Hf7Sr2O16 (R-3)
functional: DFT (r2SCAN)
cell volume V (hexagonal axes, 75 atoms): 936.0 Å³
volume per atom: 12.48 Å³

AlTi4Hf (Cmmm)
functional: DFT (r2SCAN)
cell volume V (Z = 2): 212.6 Å³
volume per atom: 17.72 Å³

Ti5Sc (P-62m)
functional: DFT (r2SCAN)
cell volume V (Z = 1): 109.7 Å³

Fe5Rh4Cu (P4/m)
functional: MACE-MPA-0 (machine-learned potential)
cell volume V: 134.7 Å³
number of atoms in the cell: 10
volume per atom: 13.47 Å³

TiBa2OS3 (Immm)
functional: DFT (r2SCAN)
cell volume V (Z = 2): 316.5 Å³

SnInSbSe (R3m)
functional: r2SCAN+rVV10
cell volume V (hexagonal axes): 378.6 Å³
number of formula units Z: 3

Sn2Ge7CSi2 (P1)
functional: SevenNet-0 (machine-learned potential)
cell volume V: 269.1 Å³
number of formula units Z: 1

Li2NaTe3 (P-62m)
functional: MACE-MPA-0 (machine-learned potential)
cell volume V: 350.0 Å³
number of formula units Z: 2

chalcopyrite MgSiP2
functional: r2SCAN0
cell volume V: 330.2 Å³
number of formula units Z: 4

TiV2 (I4/mmm)
functional: DFT-PBEsol
cell volume V (6 atoms): 85.06 Å³

Mn6TiGe6 (Cmm2)
functional: DFT (r2SCAN)
cell volume V: 383.5 Å³
number of formula units Z: 2

KCl3 (Pa-3)
functional: r2SCAN+rVV10
cell volume V: 449.3 Å³
number of atoms in the cell: 16

Au7Fe2Nb (P4/mmm)
functional: DFT (r2SCAN)
cell volume V: 165.9 Å³
number of formula units Z: 1

CoSr2Ge (R3m)
functional: DFT-PBEsol
cell volume V (hexagonal axes, Z = 3): 357.2 Å³
volume per atom: 29.77 Å³

IrAgS2 (R3m)
functional: PET-OMat-S (machine-learned potential)
cell volume V (hexagonal axes): 215.7 Å³
number of formula units Z: 3
volume per atom: 17.98 Å³

defect chalcopyrite Ga2ZnSe4
functional: vdW-DF3-opt2
cell volume V (Z = 2): 336.3 Å³

PdPtMgSi (F-43m)
functional: DFT (LDA)
cell volume V (Z = 4): 223.7 Å³

ZrGeO4 (I4_1/amd)
functional: rigid-ion Morse (force field)
cell volume V: 283.5 Å³
number of formula units Z: 4

TaInBa2O6 (Fm-3m)
functional: MACE-MPA-0 (machine-learned potential)
cell volume V: 591.4 Å³
number of atoms in the cell: 40

V7Gd8O24 (P-1)
functional: DFT (r2SCAN)
cell volume V (39 atoms): 453.2 Å³

SnInCuCo3 (P3m1)
functional: DFT (r2SCAN)
cell volume V: 80.56 Å³
number of formula units Z: 1
volume per atom: 13.43 Å³

InGeTe3 (R-3)
functional: r2SCAN+rVV10
cell volume V (hexagonal axes): 954.3 Å³
number of formula units Z: 6

Ta2Co (I4/mcm)
functional: PET-OMat-S (machine-learned potential)
cell volume V (Z = 4): 186.5 Å³

AgAuSc (I4mm)
functional: HSEsol
cell volume V: 107.4 Å³
number of atoms in the cell: 6

Hg7CdTe8 (R3m)
functional: DFT (r2SCAN)
cell volume V (hexagonal axes): 1706 Å³
number of formula units Z: 3

Ti3WSi3Ge (Pm)
functional: PET-OMat-S (machine-learned potential)
cell volume V: 121.6 Å³
number of atoms in the cell: 8

Sr4AsBr5 (C2/m)
functional: mBEEF
cell volume V (20 atoms): 747.0 Å³

VLiNCl (P-6m2)
functional: DFT-PBEsol
cell volume V (Z = 2): 93.67 Å³
volume per atom: 11.71 Å³

In2B2N3Sb (Cm)
functional: DFT-PBE
cell volume V: 261.4 Å³
number of atoms in the cell: 16

C16H10HgN4S4 (C2)
functional: r2SCAN+D4
cell volume V (Z = 2): 867.4 Å³
volume per atom: 12.39 Å³

BiBa2Br (C2/m)
functional: SevenNet-0 (machine-learned potential)
cell volume V (Z = 2): 341.2 Å³

MgCu2-type Al2La
functional: DFT (r2SCAN)
cell volume V (Z = 8): 538.0 Å³
volume per atom: 22.42 Å³